Computed values

* GaNbO4 (space group C2/m), O vacancy, site 4i at 0.14 0 0.02: r2SCAN with HSE06 band edges E_ZPL (hole capture, initial charge 0) 2.98 eV, relaxation energy for hole capture in charge state 0 1.68 eV, average phonon energy ⟨ħω⟩ for hole trapping at a defect of charge 0 39 meV, HR factor S, lower limit (h⁺ capture, charge state 0) 43.4, PL band maximum ħω_max for radiative capture of a VBM hole in charge state 0 1.30 eV
* Ba2CaBi2 (space group Cmc21), C on Bi's site, site 4a at 0 0.18 0.74: r2SCAN+rVV10 with HSE06 band edges E_ZPL (hole capture, initial charge -1) 0.81 eV, relaxation energy for hole capture in charge state -1 0.45 eV, average phonon energy ⟨ħω⟩ for hole trapping at a defect of charge -1 15 meV, classical nonradiative hole-trapping barrier (defect charge -1 before capture) 0.07 eV
* Ba2WO3F4 (space group Cc, #9), La at the Ba position, 4a (0, 0.12, 0): r2SCAN with HSE06 band edges (remark: further charges may be stable) E_ZPL (hole capture, initial charge 0) 4.28 eV, relaxation energy for hole capture in charge state 0 1.06 eV, average phonon energy ⟨ħω⟩ for hole trapping at a defect of charge 0 80 meV, HR factor S, lower limit (h⁺ capture, charge state 0) 13.1, classical nonradiative hole-trapping barrier (defect charge 0 before capture) 2.45 eV, PL band maximum ħω_max for radiative capture of a VBM hole in charge state 0 3.22 eV
* AlN (aluminium nitride), Au interstitial: r2SCAN with HSE06 band edges (remark: further charges may be stable) E_ZPL (hole capture, initial charge -1) 3.89 eV, relaxation energy for hole capture in charge state -1 0.86 eV, average phonon energy ⟨ħω⟩ for hole trapping at a defect of charge -1 69 meV, HR factor S, lower limit (h⁺ capture, charge state -1) 12.6
* BaBi2O4 (space group C2/m, #12), Ni at the Bi position, 4i site at (0.43, 0, 0.74): r2SCAN+rVV10 with HSE06 band edges E_ZPL (hole capture, initial charge -1) 2.02 eV, relaxation energy for hole capture in charge state -1 0.97 eV, average phonon energy ⟨ħω⟩ for hole trapping at a defect of charge -1 45 meV, HR factor S, lower limit (h⁺ capture, charge state -1) 21.6, classical nonradiative hole-trapping barrier (defect charge -1 before capture) 0.29 eV, PL band maximum ħω_max for radiative capture of a VBM hole in charge state -1 1.05 eV
* Sr2InTaO6 (space group P21/c), In on Sr's site: r2SCAN with HSE06 band edges E_ZPL (hole capture, initial charge -1) 3.23 eV, relaxation energy for hole capture in charge state -1 1.20 eV, average phonon energy ⟨ħω⟩ for hole trapping at a defect of charge -1 42 meV, HR factor S, lower limit (h⁺ capture, charge state -1) 28.7, classical nonradiative hole-trapping barrier (defect charge -1 before capture) 0.86 eV, PL band maximum ħω_max for radiative capture of a VBM hole in charge state -1 2.03 eV
* In4Sn3O12 (space group P1, #1), interstitial O: r2SCAN with HSE06 band edges zero-phonon energy for electron capture at a centre of charge +1 1.68 eV, d_FC (electron capture, initial charge state +1) 1.14 eV, average phonon energy for electron capture in charge state +1 75 meV, Huang–Rhys factor S (lower bound, electron capture, q = +1) 15.3, classical ΔE_b for nonradiative electron capture at charge +1 0.07 eV
* Li2TaNbO6 (space group R3, #146), O vacancy defect, Wyckoff position 9b at (0.05, 0.34, 0.78): r2SCAN with HSE06 band edges (remark: further charges may be stable) E_ZPL (hole capture, initial charge +1) 4.17 eV, relaxation energy for hole capture in charge state +1 0.94 eV, average phonon energy ⟨ħω⟩ for hole trapping at a defect of charge +1 62 meV, HR factor S, lower limit (h⁺ capture, charge state +1) 15.1, classical nonradiative hole-trapping barrier (defect charge +1 before capture) 2.80 eV, PL band maximum ħω_max for radiative capture of a VBM hole in charge state +1 3.24 eV
* monazite-type BiPO4 (space group P21/c), interstitial Li: r2SCAN with HSE06 band edges (remark: further charges may be stable) E_ZPL (hole capture, initial charge 0) 4.60 eV, relaxation energy for hole capture in charge state 0 1.45 eV, average phonon energy ⟨ħω⟩ for hole trapping at a defect of charge 0 50 meV, HR factor S, lower limit (h⁺ capture, charge state 0) 29.1, classical nonradiative hole-trapping barrier (defect charge 0 before capture) 1.73 eV, PL band maximum ħω_max for radiative capture of a VBM hole in charge state 0 3.16 eV
* ZnTe (zinc telluride), Zr at the Zn position: DD-RSH-CAM E_ZPL (hole capture, initial charge 0) 1.60 eV, relaxation energy for hole capture in charge state 0 0.17 eV, average phonon energy ⟨ħω⟩ for hole trapping at a defect of charge 0 21 meV, HR factor S, lower limit (h⁺ capture, charge state 0) 8.2, classical nonradiative hole-trapping barrier (defect charge 0 before capture) 3.05 eV, PL band maximum ħω_max for radiative capture of a VBM hole in charge state 0 1.43 eV
* LaMg2NbN4 (space group Pmn2_1, #31), Zr at the La position: r2SCAN with HSE06 band edges (remark: further charges may be stable) E_ZPL (hole capture, initial charge 0) 2.91 eV, relaxation energy for hole capture in charge state 0 0.74 eV, average phonon energy ⟨ħω⟩ for hole trapping at a defect of charge 0 57 meV, HR factor S, lower limit (h⁺ capture, charge state 0) 13.0, classical nonradiative hole-trapping barrier (defect charge 0 before capture) 1.57 eV, PL band maximum ħω_max for radiative capture of a VBM hole in charge state 0 2.16 eV
* SrMgP3O2N5 (space group P2_1/c, #14), antisite O on the N sublattice, Wyck. 4e, frac. coords [0.32, 0.02, 0.7]: r2SCAN with HSE06 band edges E_ZPL (hole capture, initial charge -1) 2.87 eV, relaxation energy for hole capture in charge state -1 1.26 eV, average phonon energy ⟨ħω⟩ for hole trapping at a defect of charge -1 78 meV, HR factor S, lower limit (h⁺ capture, charge state -1) 16.2, PL band maximum ħω_max for radiative capture of a VBM hole in charge state -1 1.61 eV
* Zn2As2O7 (space group C2/c), Eu on Zn's site, site 8f at 0.16 0.32 0.17: r2SCAN with HSE06 band edges E_ZPL (hole capture, initial charge 0) 3.13 eV, relaxation energy for hole capture in charge state 0 0.53 eV, average phonon energy ⟨ħω⟩ for hole trapping at a defect of charge 0 68 meV, HR factor S, lower limit (h⁺ capture, charge state 0) 7.8, classical nonradiative hole-trapping barrier (defect charge 0 before capture) 3.18 eV, PL band maximum ħω_max for radiative capture of a VBM hole in charge state 0 2.60 eV
* WZ indium(III) phosphide, antisite In on the P sublattice: r2SCAN+rVV10 with HSE06 band edges E_ZPL (hole capture, initial charge -1) 0.88 eV, relaxation energy for hole capture in charge state -1 0.16 eV, average phonon energy ⟨ħω⟩ for hole trapping at a defect of charge -1 23 meV, HR factor S, lower limit (h⁺ capture, charge state -1) 7.0, classical nonradiative hole-trapping barrier (defect charge -1 before capture) 0.81 eV, PL band maximum ħω_max for radiative capture of a VBM hole in charge state -1 0.72 eV
* Ca11Al14O32 (space group C2, #5), N at the O position, 4c site (0.15, 0.55, 0.44): r2SCAN with HSE06 band edges E_ZPL (hole capture, initial charge -1) 2.46 eV, relaxation energy for hole capture in charge state -1 1.14 eV, average phonon energy ⟨ħω⟩ for hole trapping at a defect of charge -1 68 meV, HR factor S, lower limit (h⁺ capture, charge state -1) 16.8, classical nonradiative hole-trapping barrier (defect charge -1 before capture) 0.38 eV, PL band maximum ħω_max for radiative capture of a VBM hole in charge state -1 1.31 eV
* trigonal antimony(III) iodide, interstitial Sb: r2SCAN+rVV10 with HSE06 band edges (remark: further charges may be stable) E_ZPL (hole capture, initial charge +2) 1.59 eV, relaxation energy for hole capture in charge state +2 0.79 eV, average phonon energy ⟨ħω⟩ for hole trapping at a defect of charge +2 9 meV, HR factor S, lower limit (h⁺ capture, charge state +2) 87.1, classical nonradiative hole-trapping barrier (defect charge +2 before capture) 0.21 eV, PL band maximum ħω_max for radiative capture of a VBM hole in charge state +2 0.81 eV
* La2Si2O7 (lanthanum pyrosilicate) (space group P1, #1), Mg at the La position, 1a (0.06, 0.53, 0.48): r2SCAN with HSE06 band edges (remark: further charges may be stable) zero-phonon energy for electron capture at a centre of charge 0 4.99 eV, d_FC (electron capture, initial charge state 0) 1.42 eV, average phonon energy for electron capture in charge state 0 73 meV, Huang–Rhys factor S (lower bound, electron capture, q = 0) 19.5, classical ΔE_b for nonradiative electron capture at charge 0 2.25 eV, PL band maximum ħω_max for radiative capture of a CBM electron in charge state 0 3.57 eV
* CaZn3O4 (space group Cm, #8), Ni at the Zn position, 2a (0.24, 0, 0.89): r2SCAN with HSE06 band edges (remark: further charges may be stable) E_ZPL (hole capture, initial charge 0) 1.60 eV, relaxation energy for hole capture in charge state 0 0.69 eV, average phonon energy ⟨ħω⟩ for hole trapping at a defect of charge 0 54 meV, HR factor S, lower limit (h⁺ capture, charge state 0) 12.8, PL band maximum ħω_max for radiative capture of a VBM hole in charge state 0 0.91 eV
* rutile stannic oxide, Ba at the Sn position: DD-RSH-CAM (remark: further charges may be stable) zero-phonon energy for electron capture at a centre of charge 0 2.21 eV, d_FC (electron capture, initial charge state 0) 1.21 eV, average phonon energy for electron capture in charge state 0 60 meV, Huang–Rhys factor S (lower bound, electron capture, q = 0) 20.3, classical ΔE_b for nonradiative electron capture at charge 0 0.21 eV, PL band maximum ħω_max for radiative capture of a CBM electron in charge state 0 1.00 eV
* Ca5Al2Sb6 (space group Pbam, #55), Sb vacancy defect, site multiplicity 4, Wyckoff letter h, frac. coords 0.02 0.4 0.5: r2SCAN+rVV10 with HSE06 band edges zero-phonon energy for electron capture at a centre of charge +1 0.34 eV, d_FC (electron capture, initial charge state +1) 0.35 eV, average phonon energy for electron capture in charge state +1 12 meV, Huang–Rhys factor S (lower bound, electron capture, q = +1) 29.3, classical ΔE_b for nonradiative electron capture at charge +1 0.00 eV
* rock-salt rubidium hydride (space group Fm-3m, #225), H vacancy defect: r2SCAN+rVV10 with HSE06 band edges E_ZPL (hole capture, initial charge 0) 2.40 eV, relaxation energy for hole capture in charge state 0 0.61 eV, average phonon energy ⟨ħω⟩ for hole trapping at a defect of charge 0 77 meV, HR factor S, lower limit (h⁺ capture, charge state 0) 7.9, classical nonradiative hole-trapping barrier (defect charge 0 before capture) 1.31 eV, PL band maximum ħω_max for radiative capture of a VBM hole in charge state 0 1.79 eV
* Ba2CaC6O6N6 (space group R-3, #148), Ca vacancy defect: r2SCAN with HSE06 band edges (remark: further charges may be stable) zero-phonon energy for electron capture at a centre of charge -1 4.27 eV, d_FC (electron capture, initial charge state -1) 1.31 eV, average phonon energy for electron capture in charge state -1 111 meV, classical ΔE_b for nonradiative electron capture at charge -1 1.68 eV, PL band maximum ħω_max for radiative capture of a CBM electron in charge state -1 2.96 eV, spectral width of the emission at T = 300 K (e⁻ capture, initial q = -1) 0.91 eV
* huntite-type neodymium gallium borate, O vacancy defect, at (0.03, 0.22, 0.19), Wyckoff 18f: r2SCAN with HSE06 band edges E_ZPL (hole capture, initial charge -2) 5.04 eV, relaxation energy for hole capture in charge state -2 1.85 eV, average phonon energy ⟨ħω⟩ for hole trapping at a defect of charge -2 68 meV, HR factor S, lower limit (h⁺ capture, charge state -2) 27.3, classical nonradiative hole-trapping barrier (defect charge -2 before capture) 1.37 eV, PL band maximum ħω_max for radiative capture of a VBM hole in charge state -2 3.19 eV
* delta-germanium(IV) sulfide, Sb at the Ge position: r2SCAN+rVV10 with HSE06 band edges E_ZPL (hole capture, initial charge 0) 1.71 eV, relaxation energy for hole capture in charge state 0 0.78 eV, average phonon energy ⟨ħω⟩ for hole trapping at a defect of charge 0 25 meV, HR factor S, lower limit (h⁺ capture, charge state 0) 30.6, classical nonradiative hole-trapping barrier (defect charge 0 before capture) 0.28 eV, PL band maximum ħω_max for radiative capture of a VBM hole in charge state 0 0.93 eV